A ruthenium substitutional on zirconium in m-O2Zr was studied in HSE06 hybrid DFT (remark: further charges may be stable), where its Eem (radiative e⁻ capture, initial charge 0) equals 1.61 eV.